DFT results

formula	symmetry	functional	result
LaZr2Ag	P4mm	r²SCAN	Fermi-level DOS projected onto La 5d orbitals (per eV per La atom) 1.28; Fermi-level DOS projected onto La 4f orbitals (per eV per La atom) 0.15; Fermi-level DOS projected onto Zr 4d orbitals (per eV per Zr atom) 0.69; Fermi-level DOS projected onto Ag 4d orbitals (per eV per Ag atom) 0.039
MgPd5Au6	Cmmm	r²SCAN	Fermi-level DOS projected onto Pd 4d orbitals (per eV per Pd atom) 0.41; Fermi-level DOS projected onto Au 5d orbitals (per eV per Au atom) 0.11
orthorhombic Sc2Te	Pnma	r²SCAN	Fermi-level DOS projected onto Sc 3d orbitals (per eV per Sc atom) 1.05; Fermi-level DOS projected onto Te 5s orbitals (per eV per Te atom) 0.007; Fermi-level DOS projected onto Te 5p orbitals (per eV per Te atom) 0.047
cubic V4SnTe8	F-43m	r2SCAN+rVV10	Fermi-level DOS projected onto Sn 5s orbitals (per eV per Sn atom) 0.082; Fermi-level DOS projected onto Sn 5p orbitals (per eV per Sn atom) 0.10; Fermi-level DOS projected onto V 3d orbitals (per eV per V atom) 0.95; Fermi-level DOS projected onto Te 5s orbitals (per eV per Te atom) 0.009; Fermi-level DOS projected onto Te 5p orbitals (per eV per Te atom) 0.11